DFT results

We ran r2SCAN on the 193Ir Mössbauer resonance in Ca₈IrPd₂ [Cm] and found that its δIS (Ir, rel. to Ir metal) is 2.38 mm/s.
We ran r2SCAN on the 193Ir Mössbauer resonance in AgIrO₃ [P1̄] and found that its δIS (Ir, rel. to Ir metal) is -0.35 mm/s.
We ran r2SCAN on the 193Ir Mössbauer resonance in Ca₂Ir [C2/m] and found that its δIS (Ir, rel. to Ir metal) is 1.89 mm/s.
We ran r2SCAN on the 193Ir Mössbauer resonance in CaIrGe₂ [Cmcm] and found that its δIS (Ir, rel. to Ir metal) is 0.32 mm/s.
We ran r2SCAN on the 193Ir Mössbauer resonance in IrAsSe [Pbca] and found that its δIS (Ir, rel. to Ir metal) is -0.39 mm/s.
We ran r2SCAN on the 193Ir Mössbauer spectrum of TiNi2Ir [P4/mmm] and found that its δIS (Ir, rel. to Ir metal) is 1.34 mm/s.
When the 193Ir Mössbauer resonance in IrNb₃S₈ [C2/m] is calculated with r2SCAN+rVV10, the δIS (Ir, rel. to Ir metal) is -1.24 mm/s.
We ran r2SCAN on the 193Ir Mössbauer spectrum of IrPtGe2 [Pmc21] and found that its δIS (Ir, rel. to Ir metal) is -0.77 mm/s.
When the 193Ir Mössbauer resonance in SrIr₂Zn₂B [P4/mmm] is calculated with r2SCAN, the δIS (Ir, rel. to Ir metal) is -0.17 mm/s.
We ran r2SCAN on the 193Ir Mössbauer spectrum of Ir2VSi [P4/mmm] and found that its δIS (Ir, rel. to Ir metal) is 0.28 mm/s.
We ran r2SCAN on the 193Ir Mössbauer resonance in WNiRhIr [I4̄m2] and found that its δIS (Ir, rel. to Ir metal) is 1.03 mm/s.
We ran r2SCAN on the 193Ir Mössbauer spectrum of CaIrP [P213] and found that its δIS (Ir, rel. to Ir metal) is 1.13 mm/s.
We ran r2SCAN on the 193Ir Mössbauer resonance in IrAg₂Zn₅ [I4/mmm] and found that its δIS (Ir, rel. to Ir metal) is -0.56 mm/s.
We ran r2SCAN on the 193Ir Mössbauer spectrum of Fr2AgIrF6 [Fm-3m] and found that its δIS (Ir, rel. to Ir metal) is -3.18 mm/s and its QS(Ir) is 0.00 mm/s.
When the 193Ir Mössbauer resonance in Mg₂IrAl₃ [P6₃/mmc] is calculated with r2SCAN, the δIS (Ir, rel. to Ir metal) is 0.27 mm/s.
When the 193Ir Mössbauer resonance in FeCo₄Ir [P4/mmm] is calculated with r2SCAN, the δIS (Ir, rel. to Ir metal) is 0.14 mm/s.
When the 193Ir Mössbauer resonance in Mg₃IrGa [Pmmn] is calculated with r2SCAN, the δIS (Ir, rel. to Ir metal) is 0.55 mm/s.
When the 193Ir Mössbauer resonance in Ba₆IrN [C2/m] is calculated with r2SCAN+rVV10, the δIS (Ir, rel. to Ir metal) is 3.23 mm/s.
When the 193Ir Mössbauer resonance in CoIrSe₆ [P1̄] is calculated with r2SCAN, the δIS (Ir, rel. to Ir metal) is -0.74 mm/s.
We ran r2SCAN on the 193Ir Mössbauer resonance in YIrGe [P6̄2m] and found that its δIS (Ir, rel. to Ir metal) is -0.34 mm/s.
We ran r2SCAN on the 193Ir Mössbauer resonance in Sr₃IrZn₃ [C2/m] and found that its δIS (Ir, rel. to Ir metal) is 1.21 mm/s.
When the 193Ir Mössbauer resonance in Mg₂IrBi [P4/mmm] is calculated with r2SCAN, the δIS (Ir, rel. to Ir metal) is -0.11 mm/s.
We ran r2SCAN on the 193Ir Mössbauer resonance in Zr₂IrPt [Amm2] and found that its δIS (Ir, rel. to Ir metal) is 1.86 mm/s.
When the 193Ir Mössbauer resonance in K₄Rh₃IrO₈ [R3̄m] is calculated with r2SCAN, the δIS (Ir, rel. to Ir metal) is -1.49 mm/s.
When the 193Ir Mössbauer resonance in Hf₆IrSn₂ [P6̄2m] is calculated with r2SCAN, the δIS (Ir, rel. to Ir metal) is 2.54 mm/s.
When the 193Ir Mössbauer resonance in Y₃Mg₃IrPt₂ [P6̄2m] is calculated with r2SCAN, the δIS (Ir, rel. to Ir metal) is 1.82 mm/s.
We ran r2SCAN on the 193Ir Mössbauer spectrum of Y2IrZn [Amm2] and found that its δIS (Ir, rel. to Ir metal) is 1.85 mm/s.
When the 193Ir Mössbauer resonance in Y₂Ir₂Al [Immm] is calculated with r2SCAN, the δIS (Ir, rel. to Ir metal) is 1.38 mm/s.